Calculated properties

Q: What does DFT-r2SCAN give for the cesium magnesium chromium bromide Cs$_{4}$MgCr$_{3}$Br$_{12}$ in Im$\bar{3}$?
A: The mass density is 4.48 g cm⁻³, the E$_{compound}$ − E$_{competing}$ phases is 30 meV per atom, the cohesive energy of the solid is 3.09 eV atom⁻¹ and the DOS at the Fermi level is 0.04 per eV per atom.

Task: estimate the DFT-r2SCAN result for the manganese vanadium oxide Mn$_{2}$V$_{2}$O$_{9}$ in C2/m.
Answer: mass density 3.10 g cm⁻³, E$_{compound}$ − E$_{competing}$ phases 125 meV per atom and cohesive energy of the solid 5.32 eV atom⁻¹

Task: estimate the DFT-PBEsol result for the rubidium yttrium sulfide RbYS$_{2}$ in R$\bar{3}$m (under biaxial strain of +1.6% in the (0001) plane).
Answer: bulk modulus B 43 GPa

Task: estimate the DFT-r2SCAN result for the copper gallium tin selenide CuGaSnSe$_{4}$ in I$\bar{4}$.
Answer: largest principal effective mass of holes 0.93 m_0, splitting between the top two valence bands at the VBM 0.04 eV, minimum energy separation to the next conduction band for states near the CBM 1.41 eV, smallest separation ΔE$_{min}$ to the next band for near-edge hole states 0.00 eV, energy separation between the CBM and the opposite-spin conduction band edge 0.00 eV and splitting between the spin-up and spin-down valence band maxima 0.00 eV

Q: What does DFT-PBEsol give for the calcium holmium nickel boride CaHo$_{3}$Ni$_{4}$B$_{16}$ in I$\bar{4}$m2 (remark: 4f moments left out)?
A: The net spin moment is 0.00 μB/atom.

Q: What does DFT-r2SCAN give for the (21$\bar{3}$0) surface plane of intermetallic PtGa in P6$_{3}$/mmc?
A: The work function is 4.50 eV.

Task: estimate the r2SCAN+rVV10 result for the cesium lead arsenide CsPbAs in Imm2.
Answer: mass density 6.08 g cm⁻³ and cohesive energy of the solid 2.75 eV atom⁻¹

Q: What does the Bethe-Salpeter equation (on r2SCAN's bands, from G0W0's gap) give for B$_{2}$P$_{2}$O$_{7}$F$_{2}$ in C2 (gap: G0W0)?
A: The theoretical E$_{opt}$ (lowest bright exciton, QP gap from G0W0) is 9.80 eV.

Task: estimate the HSE06@PBE result for Li2TaNbO6 in P4/m.
Answer: theoretical minimum vertical band gap 4.243 eV

Q: What does r2SCAN+rVV10 give for the cesium rhodium arsenide CsRh$_{2}$As$_{2}$ in I4/mmm?
A: The heat of formation is -0.72 eV atom⁻¹.

Task: estimate the DFT-PBEsol result for rock-salt TiN in Fm$\bar{3}$m (uniaxial strain ∥ [111]: +0.8%).
Answer: frequency of the lowest Γ-point optical mode (negative values denote imaginary frequencies) 529.6 cm-1, ρ$_{ph}$(300 K) in the ab plane 14.40 μΩ cm, e-ph resistivity at room temperature (I ∥ c) 14.74 μΩ cm, λ 0.679 and mean free path l$_{e}$ of conduction electrons at room temperature 4.263 nm
In the lab, unstrained TiN (Fm-3m) shows a resistivity of 22 μΩ cm (298 K). In the lab, unstrained TiN (rock-salt, Fm-3m) shows a resistivity of 25 μΩ cm.

Task: estimate the a learned potential, quasi-harmonic to first order, on a structure that the potential relaxed and DFT didn't result for CdMnOF$_{2}$ in Cc.
Answer: direction-averaged linear CTE at room temperature (MLIP) 8.2 ×10⁻⁶ K⁻¹, mean linear thermal expansion coefficient from 300 to 1000 K predicted by a machine-learning potential 9.5 ×10⁻⁶ K⁻¹, mean Grüneisen constant at room temperature using a machine-learned force field 0.75 and α$_{V}$ K$_{T}$ (300 K, ML potential) 1.96 MPa/K